First-principles data

orthorhombic FeMnNb (Imma, no. 74); DFT-PBEsol; volume of the unit cell (12 atoms): 149.7 Å³
trigonal Sn3S2Se2Te2 (P3m1, no. 156); rev-vdW-DF2; unit cell volume: 242.6 Å³; number of atoms in the cell: 9
Ba2Ni2O5 (I41/amd); DFT (r2SCAN); cell volume (Z = 4): 546.8 Å³; volume per atom: 15.19 Å³
rock-salt InN; TM; cell volume V: 100.8 Å³; number of formula units Z: 4